First-principles data

Formula & Space group & Case & Theory & Remark & Result \\
\hline
DyCuW2O8 & P-1 & - & DFT-r2SCAN & 4f levels left out & slope of E$_{g}$ versus pressure -43.9 meV/GPa; calculated slope of E$_{g}$ versus the natural logarithm of volume 3.81 eV; incompressibility K 86.9 GPa \\
RbAlS2 & C2 & Zn substituting for Al (site 1 of 2), 12.5% Zn & revPBE0 & - & calculated widest band gap in the vicinity of the Fermi level 4.102 eV; net μ$_{spin}$ per cell 1 Bohr magnetons; largest on-site spin moment 0.164 Bohr magnetons \\